First-principles data

We ran HSE06 on rhombohedral Al3 Mg3 N5 (R3m) and found that its total magnetic moment is 0.00 μB per formula unit.

We ran r2SCAN+rVV10 on orthorhombic Al1 Au1 Te2 (Ibam) and found that its total magnetic moment is 0.00 μB per formula unit.

When orthorhombic Cu3 Li1 Si1 (Cmcm) is calculated with r²SCAN, the total magnetic moment is 0.00 μB per formula unit.

When orthorhombic Ge2 Ho1 Ni1 (Cmcm) is calculated with LDA (remark: other calculations of this phase find no net moment), the total magnetic moment is 3.54 μB per formula unit.

We ran PBE on orthorhombic Pb1 Pd5 Pt4 (Cmmm) and found that its total magnetic moment is 0.00 μB per formula unit.

When K2LiPuBr6 (P21/c) is calculated with r2SCAN+U, the total magnetic moment is 5.0 μB per formula unit.

We ran r2SCAN+U on tetragonal Cr1 Mo2 Nb1 O10 (P4/n) and found that its total magnetic moment is 0.00 μB per formula unit.

When rhombohedral Cr3 O8 Tl2 V1 (R$\bar{3}$m) is calculated with r²SCAN (remark: another spin order may be lower), the total magnetic moment is 12.03 μB per formula unit.

We ran HSE06 on orthorhombic In2 Mg1 O4 (Imma) and found that its total magnetic moment is 0.00 μB per formula unit.

When tetragonal Cu2 I4 Mn1 (I$\bar{4}$2m) is calculated with r²SCAN, the total magnetic moment is 0.00 μB per formula unit.

When orthorhombic Ga3 Rh3 Ti3 V2 W1 (Imm2) is calculated with r²SCAN (remark: another spin order may be lower), the total magnetic moment is 7.64 μB per formula unit.

When M-type hexaferrite LaFe$_{12}$O$_{19}$ is calculated with r2SCAN+U, the total magnetic moment is 19.00 μB per formula unit.

We ran r²SCAN on tetragonal Ag2 Li1 O4 V1 (I$\bar{4}$2m) and found that its total magnetic moment is 0.00 μB per formula unit.

We ran r²SCAN on trigonal La1 O6 Ru1 Sb1 (P312) (remark: another spin order may be lower) and found that its total magnetic moment is 2.00 μB per formula unit.

We ran r2SCAN+rVV10 on tetragonal Br1 F1 Pb1 (P4/nmm) and found that its total magnetic moment is 0.00 μB per formula unit.

We ran PBE on rhombohedral H3 Y2 (R$\bar{3}$m) and found that its total magnetic moment is 0.00 μB per formula unit.

We ran rVV10 on cubic Cd1 Pt4 U1 (F$\bar{4}$3m) (remark: not the ground state) and found that its total magnetic moment is 1.95 μB per formula unit.

We ran WC on tetragonal Al1 Co1 Ni2 (P4/mmm) and found that its total magnetic moment is 1.75 μB per formula unit.

When tetragonal B1 C2 P1 (I$\bar{4}$2d) is calculated with r²SCAN, the total magnetic moment is 0.00 μB per formula unit.

When monoclinic Cs1 K1 O3 Zr1 (C2/m) is calculated with r2SCAN+rVV10, the total magnetic moment is 0.00 μB per formula unit.

When TlFe2Se2 (C2/m) is calculated with r2SCAN+rVV10, the total magnetic moment is 0.00 μB per formula unit.

We ran PBE on Chevrel-phase Mo$_6$CoSe$_8$ (remark: other calculations of this phase find no net moment) and found that its total magnetic moment is 2.58 μB per formula unit.

We ran optB86b-vdW on rhombohedral Pd2 Rb1 Se3 (R$\bar{3}$m) and found that its total magnetic moment is 0.00 μB per formula unit.

We ran r²SCAN on monoclinic Mn1 O16 Po7 (C2) and found that its total magnetic moment is 0.00 μB per formula unit.